Li₂Cd₂In₂Te₅Se (P1) / MACE-MPA-0 (machine-learned potential) / formation enthalpy: -0.6 eV/atom
SrPtAl₉ (P6₃/mmc) / r²SCAN / formation enthalpy: -0.4 eV/atom
VAg2Au8 (P-1) / r²SCAN / formation enthalpy: -0.1 eV/atom
MoOBr₃ (P2₁/c) / r²SCAN+U+rVV10 / formation enthalpy: -1.0 eV/atom; vs experiment: MoOBr3 (phase not stated): formation enthalpy = -464 kJ/mol
T′-phase Nd₂CuO₄ / PBEsol / formation enthalpy: -2.6 eV/atom
Zr₅Mn₄Pt (P4/mmm) / r²SCAN / formation enthalpy: -0.2 eV/atom
CaZnAl (C2/m) / PBEsol / formation enthalpy: -0.3 eV/atom
LiScPdIn (F4̄3m) / r²SCAN / formation enthalpy: -0.7 eV/atom